According to r2SCAN+rVV10 with HSE06 band edges, Te_Sb in Sb2S6O21 in P-1, No. 2 (site 2i at 0.24 0.08 0.74) has a zero phonon line (hole capture at charge 0) of 3.15 eV, a relaxation energy (hole capture at charge 0) of 2.31 eV, a mean phonon energy (hole capture at charge 0) of 45 meV and a classical barrier to nonradiative capture (hole capture at charge 0) of 0.08 eV.
At the r2SCAN+rVV10 with HSE06 band edges level, Cd on Rb's site in RbCdCl3 in Pnma shows a zero phonon line (hole capture at charge 0) of 3.66 eV, a relaxation energy (hole capture at charge 0) of 1.24 eV, a mean phonon energy (hole capture at charge 0) of 18 meV, a lower bound on the Huang Rhys factor (hole capture at charge 0) of 69.7, a classical barrier to nonradiative capture (hole capture at charge 0) of 1.17 eV and an emission peak if radiative (hole capture at charge 0) of 2.42 eV.